DFT results

Rh3CaGe2 (space group #191) was studied in PBEsol+DMFT, where its Sommerfeld constant equals 6.480 mJ/(mol K²).
The (0 0 1) facet of MoW2 (space group #63) (slab thickness = 11.1 Å) was studied in PBEsol+DMFT, where its Sommerfeld constant equals 4.986 mJ/(mol K²).
Within PBEsol+DMFT, AgTi2 (space group #139) is found to have a Sommerfeld constant of 4.833 mJ/(mol K²).
Within PBEsol+DMFT, TiTaSi2C4 (space group #156) is found to have a Sommerfeld constant of 5.856 mJ/(mol K²).
Within PBEsol+DMFT, NiNaO2 (space group #14) is found to have a Sommerfeld constant of 38.504 mJ/(mol K²).
Within PBEsol+DMFT, CaNiOS (space group Cmc21) is found to have a Sommerfeld constant of 18.816 mJ/(mol K²).
Hf2PdIn (space group P4/mmm) was studied in PBEsol+DMFT, where its Sommerfeld constant equals 6.672 mJ/(mol K²).
Within PBEsol+DMFT, InZnAgTi (space group #35) is found to have a Sommerfeld constant of 7.872 mJ/(mol K²).
Within PBEsol+DMFT, a (111) surface slab of Al2Ti6C (about 14 Å thick, orientation given in the ordered crystal's axes, with cadmium in place of the outermost aluminum) is found to have a Sommerfeld constant of 54.639 mJ/(mol K²).
Within PBEsol+DMFT, CoOsZr2 (space group #166) ((110) biaxial strain, ε = +1.5%) (remark: not the ground state) is found to have a Sommerfeld constant of 19.152 mJ/(mol K²).
Within PBEsol+DMFT, full-Heusler Pd2LiSi is found to have a Sommerfeld constant of 3.404 mJ/(mol K²).
Co3Ir2Si5 (space group C2/m) (-0.8% uniaxial strain along [100]) was studied in PBEsol+DMFT, where its Sommerfeld constant equals 16.02 mJ/(mol K²).